DFT results

Calculations on CSe2Ta2 (space group C2/m) with HSE06+D3(BJ) yield a unit cell volume of 162.0 Å³, a number of formula units Z of 2 and a volume per atom of 16.20 Å³.